Calculated properties

At the DFT-PBEsol level, zircon-type VScO₄ (space group I4₁/amd) shows a ΔHf of -2.95 eV/atom.

At the PET-OMat-S (machine-learned potential) level, rock-salt LaS (space group Fm-3m) (-2.4% biaxial strain in the (001) plane) shows a frequency of the lowest Γ-point optical mode (negative values denote imaginary frequencies) of 242.5 cm^-1.

At the DFT (LDA) level, wolframite TaInO₄ (keeping the YTaO₄ lattice) shows an effective mass of electrons of 1.08 mₑ.

According to DFT-r2SCAN, Ba2CuGe2O7 (space group P-421m) has a ρ of 5.03 g/cm^3, an energy relative to competing phases of 29 meV per atom and an E_coh of 5.15 eV/atom.

At the PET-MAD-S 1.6 (machine-learned potential) level, GaAlN2 (space group Pmn21) shows a ΔHf of -1.16 eV/atom.

According to r2SCAN0, rhombohedral CaSiF₆ (space group R3̄) has a ΔHf of -3.89 eV/atom. Experiment gives CaSiF6 (tetragonal) a formation enthalpy of -2824 kJ/mol (298.15 K).

According to DFT-r2SCAN, B2 RuTi (space group Pm3̄m) (ε_biax = +3% in the (110) plane) has a frequency of the lowest Γ-point optical mode (negative values denote imaginary frequencies) of 197.3 cm^-1, a λ of 0.135 and an electron mean free path (EMFP) at 300 K of 33.42 nm.

At the r2SCAN+D3 level, rhombohedral barium nitride (Ba₂N) (space group R3̄m) shows a photon-energy span of the hyperbolic band of 0.32 eV, a chroma √(a*² + b*²) of 5, a L* of 60, a CIELAB red–green component of -4, a colour coordinate b* of -3 and a plasma energy (minimum over polarisation directions) of 0.69 eV.